First-principles data

When ordered Ge0.1875Si0.8125 (No. 1) is calculated with HSE06+SOC, the undoped Seebeck coefficient (600 K) is -126 μV/K and the undoped Seebeck coefficient (900 K) is -40 μV/K. When Mn2GeBr6 (C2/m) is calculated with r2SCAN meta-GGA (remark: doubtful), the electron effective mass is 1.52 electron masses.